crystal; symmetry; case; method; computed band gap Eg [eV]
C₅H₁₂ClN₃O₂; P2₁; -; HSE; 6.08
Ca2AgO2(AsO4); Cmc21; -; HSE; 2.76
Sr₁₀Fe₁₀O₂₇; Pmm2; -; r²SCAN+U; 0.00
K₂MgTe₂; Ibam; -; HSE; 3.26
Sr2Ca3Sb4; P21/c; -; HSE; 0.54
AgZnIn₂; R3̄m; -; AM05; 0.00
Zn2AgS4; Fd-3m; on the lattice of Co2AgS4; r²SCAN; 0.00
CrBAsO; Pmc2₁; -; HSE; 0.00
PtPd₅As; P4/mmm; -; HSE; 0.00
Ba₃In₂Se₆; C2/c; -; HSE; 2.79
CuNCO; Cmcm; -; HSE; 3.01
α-hexaboron monoxide; -; -; HSE06+D3; 2.89